DFT results

Formula  Space group  System  Functional  Remark  Result  measured
Ca3GeO  Pnma  -  r2SCAN + spin-orbit coupling  The undoped crystal's own electrons and holes change the coefficient by 10 μV/K or more up to 10¹⁸ per cm³ at 600 K and up to 10¹⁹ at 900 K, and the second set's often at heavier doping and lower temperature too. Those values hang on the gap, and on giving electrons and holes the same relaxation time. r2SCAN usually makes a gap too narrow. HSE06 gives these bands a gap of 0.65 eV  a-axis electrical conductivity per relaxation time σ/τ of the undoped material at 300 K 0.00075 ×10¹⁸ per Ω m s; a-axis electrical conductivity per relaxation time σ/τ of the undoped material at 600 K 0.094 ×10¹⁸ per Ω m s; a-axis electrical conductivity per relaxation time σ/τ of the undoped material at 900 K 0.63 ×10¹⁸ per Ω m s  -
Y3MgAu3In2  Amm2  -  DFT (r2SCAN)  -  electric field gradient (EFG) Vzz at magnesium nuclei 0.18 ×10²¹ V/m²; size of the Mg NMR quadrupolar coupling CQ 0.847 MHz; highest zero-field quadrupole resonance frequency of the Mg nuclei 0.254 MHz; electric field gradient (EFG) Vzz at indium nuclei -8.01 ×10²¹ V/m²; asymmetry parameter of the electric field gradient at In 0.26  -
Ca4AgIn  P21/m  -  DFT (r2SCAN)  -  real part ε1 of the complex permittivity for 633 nm light -8.9; imaginary part of the relative permittivity at 633 nm 10  -
rhombohedral MgHf3Co4  R-3m  -  DFT (r2SCAN)  -  N(EF) including spin-orbit coupling 0.34 per eV per atom; E_coh (SOC) 5.10 eV per atom  -
Y5MgIn3  P63/mcm  (0001) surface  DFT (r2SCAN)  -  surface formation energy 1.12 J/m²  -
tetragonal Y2RuCu  P4/mmm  -  DFT (r2SCAN)  -  width of the hyperbolic frequency range 0.00 eV; ⟨ε2^inter⟩ (800–2500 nm) 23  -
hexagonal TiTa4S8  P63/mmc  -  DFT (r2SCAN)  -  N(EF) including spin-orbit coupling 0.32 per eV per atom; E_coh (SOC) 5.84 eV per atom  -
monoclinic Ta5Ni  C2/m  -  DFT (r2SCAN)  -  imaginary part of the interband dielectric function at 3 eV 15; imaginary part of the interband dielectric function at 5 eV 13  -
trigonal Cs3BaMg2H9  P-3m1  -  DFT (r2SCAN)  -  E_hull 64 meV/atom; energy of cohesion 2.24 eV per atom; calculated density 3.62 g/cm³  -
CdGa4Sb4Se  R3m  C on Sb's site, site 3a at 0 0 0.75  r2SCAN+rVV10 with HSE06 band edges  -  (0/-1) thermodynamic transition level above the valence band edge 0.03 eV; (0/-1) thermodynamic transition level below the conduction band edge 0.77 eV  -
hexagonal SrCuSb  P63/mmc  -  HISS+SOC  -  computed minimum vertical band gap 1.107 eV  -
rhombohedral Cs2LiAl3F12  R-3m  electron carriers  r2SCAN + spin-orbit coupling  -  S at carrier concentration 1e+18 cm⁻³ and T = 900 K -548 uV/K; S at carrier concentration 1e+19 cm⁻³ and T = 900 K -352 uV/K; S at carrier concentration 1e+20 cm⁻³ and T = 900 K -167 uV/K  -
orthorhombic LiSrSb  Pnma  calculated at 300 K  r2SCAN+rVV10  -  frequency at which the normalised accumulated lattice thermal conductivity reaches 50% 59 cm-1; frequency at which the normalised accumulated lattice thermal conductivity reaches 90% 94 cm-1  -
chromium aluminum carbide MAX phase  -  -  revPBE+D3  -  volume per atom 10.7 Å³/atom  -
tetragonal MoCoPd2  P4/mmm  -  DFT (r2SCAN)  -  computed bandgap energy 0.00 eV  -
NiAl2O4  Imma  -  r2SCAN+U  -  E_hull 20 meV/atom; calculated density 4.51 g/cm³  NiAl2O4 (cubic, Fd-3m): density = 4.45 g/cm³ (theoretical density)